Crystal	Space group	Functional	Shifted height of the branch point above the valence-band top [eV]
tetragonal Tl6PbCd9Te6F14	I-4m2	derived from HSE06 and from an estimate of the branch point (r²SCAN+rVV10)	0.78